Simulation summary

1. AuHgAgS2 in P21/m: r2SCAN+rVV10 total spin moment per formula unit 0.00 μB
2. GaCoMn2 in Cmcm: r²SCAN total magnetic moment per formula unit 8.47 μB
3. TlAgMg2 in Cmcm: r²SCAN net magnetic moment 0.00 μB per formula unit
4. TcFr2F6 in Fm-3m: r²SCAN magnetic moment 3.00 μB per formula unit
5. IrNiW in Imm2: r²SCAN net magnetic moment 0.00 μB/formula unit
6. AgTi in Pm-3m: r²SCAN (remark: another spin order may be lower) magnetic moment per formula unit 1.13 μB
7. RbCoGaF6 in Imma: r²SCAN magnetic moment 0.00 μB per formula unit
8. Al2RuMn in P4/mmm: r²SCAN magnetic moment 0.00 μB per formula unit
9. SnBaAs in P4/nmm: r²SCAN magnetic moment 0.00 μB/formula unit
10. RhNiFeTa in Pmmm: r²SCAN magnetic moment per formula unit 1.9 μB
11. Ir4FeZr in I4/mmm: r²SCAN total magnetic moment per formula unit 0.00 μB
12. TlAgZn14S16 in Imm2: r2SCANh total spin moment per formula unit 0.00 μB